{"compound": "CoWP₂", "space_group": "P6₃/mmc, #194", "method": "LDA", "unit cell volume [Å³]": 101.7, "number of formula units Z": 2}
{"compound": "TaSi₃C₄", "space_group": "P3m1, #156", "method": "GFN1-xTB (tight binding)", "volume of the unit cell (Z = 2) [Å³]": 190.9}
{"compound": "ZrTi3Co2Pb2", "space_group": "Pm", "method": "PET-OMat-S (machine-learned potential)", "conventional cell volume [Å³]": 149.5, "number of formula units Z": 1, "volume per atom [Å³]": 18.69}
{"compound": "Y₃CuZn₂", "space_group": "P4/mmm, #123", "method": "r²SCAN", "unit cell volume (6 atoms) [Å³]": 132.0}
{"compound": "Sc₂LuAlO₆", "space_group": "R3, #146", "method": "r²SCAN", "volume of the conventional unit cell (hexagonal axes) [Å³]": 338.5, "number of formula units Z": 3}
{"compound": "TmPd5In3", "space_group": "P3m1", "method": "PBE", "cell volume V [Å³]": 164.2, "number of atoms in the cell": 9, "volume per atom [Å³]": 18.25}
{"compound": "C₆NH₆Br₃", "space_group": "P2₁/m, #11", "method": "rev-vdW-DF2", "cell volume V [Å³]": 441.7, "number of atoms in the cell": 32}
{"compound": "Li2FeO3", "space_group": "C2/m", "method": "PBEsol", "unit cell volume [Å³]": 191.1, "number of atoms in the cell": 24}
{"compound": "TiRe₃Pd₁₀Cu₂", "space_group": "Pmmm, #47", "method": "PBEsol", "conventional cell volume (16 atoms) [Å³]": 227.2}
{"compound": "Ti8C6SbAs", "space_group": "P2/m", "method": "PBEsol", "volume of the unit cell [Å³]": 190.7, "number of atoms in the cell": 16, "volume per atom [Å³]": 11.92}
{"compound": "ZnMnO3", "space_group": "R-3", "method": "HSE06", "unit cell volume (hexagonal axes, 30 atoms) [Å³]": 292.5}
{"compound": "Pt₆CuAgZn", "space_group": "Fmm2, #42", "method": "r²SCAN", "volume of the conventional unit cell [Å³]": 534.6, "number of formula units Z": 4}
{"compound": "TiVO3", "space_group": "Pna21", "method": "r2SCAN+U", "unit-cell volume [Å³]": 443.2, "number of atoms in the cell": 40}
{"compound": "MgZrPd₂", "space_group": "Fm3̄m, #225", "method": "WC", "cell volume (Z = 4) [Å³]": 273.9}
{"compound": "Ta3N5", "space_group": "Cmcm", "method": "HSE06+D3", "volume of the unit cell (32 atoms) [Å³]": 399.7}
{"compound": "rock-salt barium selenide", "method": "r2SCAN+D3(BJ)", "unit cell volume (8 atoms) [Å³]": 290.6}
{"compound": "Pb2SiGeO6", "space_group": "Fm-3m", "method": "HSE06", "unit-cell volume [Å³]": 427.1, "number of formula units Z": 4}
{"compound": "PbSn₂S₂Se", "space_group": "Cmc2₁, #36", "method": "r²SCAN", "unit-cell volume (24 atoms) [Å³]": 674.6, "volume per atom [Å³]": 28.11}
{"compound": "Li₃FeAl₂O₆", "space_group": "C2/m, #12", "method": "r2SCAN+U", "conventional cell volume [Å³]": 201.6, "number of formula units Z": 2}
{"compound": "TlGeSe3", "space_group": "Cc", "method": "r²SCAN", "unit cell volume [Å³]": 1206, "number of atoms in the cell": 40}
{"compound": "AlBN₂", "space_group": "P6̄2m, #189", "method": "rev-vdW-DF2", "unit cell volume (12 atoms) [Å³]": 133.5, "volume per atom [Å³]": 11.12}
{"compound": "Au5Si", "space_group": "C2/m", "method": "r²SCAN", "unit cell volume [Å³]": 213.4, "number of atoms in the cell": 12}
{"compound": "AuAs₃O₆", "space_group": "P2/m, #10", "method": "SevenNet-l3i5+D3(BJ) (machine-learned potential)", "remark": "doubtful: it relaxed to a cell whose proportions differ from the given one's by over 8%", "volume of the conventional unit cell (Z = 1) [Å³]": 138.9}
{"compound": "InGaAl2As2Sb2", "space_group": "Fmm2", "method": "PBE", "cell volume (32 atoms) [Å³]": 901.0}